Computed values

cesium cadmium tin selenide Cs<sub>2</sub>CdSn<sub>3</sub>Se<sub>8</sub> [P2<sub>1</sub>2<sub>1</sub>2<sub>1</sub>, orthorhombic], V<sub>Sn</sub>, site 4a at 0.24 0.44 0.32 by r2SCAN+rVV10 with HSE06 band edges (remark: further charges may be stable) => transition level above valence band (+2/+1) 0.95 eV, transition level below conduction band (+2/+1) 1.07 eV, transition level above valence band (+1/0) 0.95 eV, transition level below conduction band (+1/0) 1.06 eV, transition level above valence band (-1/-2) 1.70 eV, transition level below conduction band (-1/-2) 0.31 eV
hafnium titanium carbide Hf<sub>5</sub>TiC<sub>5</sub> [C2/m, monoclinic] by DFT-r2SCAN => absorption of a small sphere in water (400 to 700 nm) 16 μm²/μm³, absorption of a small sphere in water (700 to 1350 nm) 5.4 μm²/μm³
Ho-Ni-Pb compound Ho<sub>2</sub>Ni<sub>2</sub>Pb [Cmmm, orthorhombic], (001) surface, outermost layer a half layer of Ho, subsurface Ni<sub>2</sub>Pb by DFT-r2SCAN => work function 3.2 eV
bismuth fluoride BiF<sub>3</sub> [P6<sub>3</sub>/mmc, hexagonal] by DFT-r2SCAN => electron density of states mass 9.0 m_e, effective density of conduction states at 300 K 6.7e+20 per cm³, distance to the next conduction band 0.00 eV, hole mass 1.7 m_e, hole density of states mass 19 m_e, effective density of valence states at 300 K 2e+21 per cm³